| Formula | Space group | Theory | Result |
|---|---|---|---|
| VO(AsO4) | P4/n | DFT-r2SCAN | ε∞ 4.50 |
| HgCd(SCN)₄ (cadmium tetrathiocyanatomercurate(II)) | I-4 | DFT-r2SCAN | ε∞ 3.43; lowest optical phonon frequency ω_opt(Γ) 29 1/cm; maximum zone-center phonon frequency with LO-TO splitting 2204 1/cm |
| PaCsO₃ | Pm-3m | DFT-r2SCAN | ε∞ 4.59; lowest optical phonon frequency ω_opt(Γ) 111 1/cm; maximum zone-center phonon frequency with LO-TO splitting 627 1/cm |
| Ca₄LiB₃N₆ | Im-3m | DFT-r2SCAN | ε∞ 4.10; lowest optical phonon frequency ω_opt(Γ) 141 1/cm; maximum zone-center phonon frequency with LO-TO splitting 1795 1/cm; average polar-mode frequency ⟨ω⟩ 227 1/cm |
| Ni₃Na₂S₄ | Fmmm | DFT-r2SCAN | ε∞ 7.98; lowest optical phonon frequency 41 1/cm; maximum zone-center phonon frequency with LO-TO splitting 387 1/cm; in-phase vibration frequency of Na and its periodic replicas 105 1/cm |
| CuMgSb | F-43m | DFT-r2SCAN | ε∞ 13.95 |
| Ca₃Sc₂Ge₃O₁₂ (calcium scandium germanate) | Ia-3d | DFT-r2SCAN | ε∞ 3.54; lowest optical phonon frequency ω_opt(Γ) 105 1/cm; maximum zone-center phonon frequency with LO-TO splitting 826 1/cm; average polar-mode frequency ⟨ω⟩ 248 1/cm |
| rhombohedral calcium monouranate | - | DFT-r2SCAN | ε∞ 5.64 |
| AuBiO₂ | C2/c | DFT-r2SCAN | ε∞ 6.69 |
| CdCN₂ (cadmium carbodiimide) | R-3m | DFT-r2SCAN | ε∞ 4.15 |
| NaAcTi2O6 | Amm2 | DFT-r2SCAN | ε∞ 5.49; lowest optical phonon frequency ω_opt(Γ) 55 1/cm; maximum zone-center phonon frequency with LO-TO splitting 916 1/cm; in-phase vibration frequency of Na and its periodic replicas 121 1/cm |
| Zn(N₃)₂ (zinc diazide) | I-42d | DFT-r2SCAN | ε∞ 2.41; lowest optical phonon frequency ω_opt(Γ) -24 1/cm; maximum zone-center phonon frequency with LO-TO splitting 2308 1/cm |
| Tl₂CO₃ (dithallium carbonate) | C2/m | DFT-HSE06 | ε∞ 3.42; lowest optical phonon frequency ω_opt(Γ) 31 1/cm; maximum zone-center phonon frequency with LO-TO splitting 1514 1/cm |
| LiSrVO4 | Cc | DFT-r2SCAN | ε∞ 3.24 |
| Ca(SCN)₂ (calcium thiocyanate) | C2/m | DFT-r2SCAN | ε∞ 3.41; lowest optical phonon frequency ω_opt(Γ) 53 1/cm; maximum zone-center phonon frequency with LO-TO splitting 2143 1/cm |
| CsGeF3 | P21/m | DFT-r2SCAN | ε∞ 2.32; lowest optical phonon frequency ω_opt(Γ) 35 1/cm; maximum zone-center phonon frequency with LO-TO splitting 580 1/cm |
| Ca2H2S3 | P-3m1 | DFT-r2SCAN | ε∞ 3.67; lowest optical phonon frequency ω_opt(Γ) 77 1/cm; maximum zone-center phonon frequency with LO-TO splitting 2709 1/cm |
| Au₃N (trigold nitride) | Pm-3m | DFT-r2SCAN | ε∞ 10.45; lowest optical phonon frequency ω_opt(Γ) 8 1/cm; maximum zone-center phonon frequency with LO-TO splitting 470 1/cm |
| AlO₂CN | Pmmn | DFT-r2SCAN | ε∞ 2.80 |
| PtZnS₂ | P4₂/mmc | DFT-r2SCAN | ε∞ 8.30; lowest optical phonon frequency ω_opt(Γ) 54 1/cm; maximum zone-center phonon frequency with LO-TO splitting 409 1/cm |
| BeSn2F6 | C2 | DFT-r2SCAN | ε∞ 2.90 |
| tetragonal barium yttrium tantalate | - | DFT-r2SCAN | ε∞ 4.26; lowest optical phonon frequency ω_opt(Γ) 16 1/cm; maximum zone-center phonon frequency with LO-TO splitting 815 1/cm; average polar-mode frequency ⟨ω⟩ 135 1/cm |
| Na₃Al₃B₄O₁₂ | F-43c | DFT-r2SCAN | ε∞ 2.06; lowest optical phonon frequency 56 1/cm; maximum zone-center phonon frequency with LO-TO splitting 1396 1/cm; 1/ε∞ − 1/ε_0 0.234 |
| GaRhVLi | F-43m | DFT-r2SCAN | ε∞ 32.63 |